cubic ZnAs2 (space group No. 205) was studied in DFT-LDA, where its cell volume V equals 223.3 Å³, its number of formula units Z equals 4 and its volume per atom equals 18.61 Å³.
Within DFT (r2SCAN), tetragonal Zn4N2Te (space group No. 82) is found to have a cell volume V (Z = 2) of 285.7 Å³.